Computed values

La3IrIn (P21/m) was studied in r2SCAN, where its unscreened plasma energy of free electrons equals 2.36 eV, its least unscreened plasma energy over polarisations equals 2.02 eV, its lowest plasmon equals 11.55 eV, its plasmonic quality −ε1/ε2 at 633 nm equals 0.06, its sunlight absorbed by an opaque piece equals 45 % and its daylight through a 10 nm film equals 27 %.

Within r2SCAN, LaAuZn2 (Cmcm) is found to have a unscreened plasma energy of free electrons of 3.97 eV, a least unscreened plasma energy over polarisations of 3.51 eV, a lowest plasmon of 12.43 eV, a plasmonic quality −ε1/ε2 at 633 nm of 0.07, a sunlight absorbed by an opaque piece of 38 % and a daylight through a 10 nm film of 21 %.